Computed values

Formula	Symmetry	Theory	r2SCAN electron-phonon coupling constant λ at a doping of 0.1 holes per atom	Logarithmic average phonon frequency ω_log at 0.1 holes per atom in r2SCAN [meV]	Anisotropic T_c at a doping of 0.1 holes per atom (r2SCAN) [K]	r2SCAN superconducting transition temperature at a doping of 0.1 holes per atom [K]
orthorhombic AsPSnZn	I2_12_12_1, No. 24	r2SCAN	0.29	14.3	0.0	0.0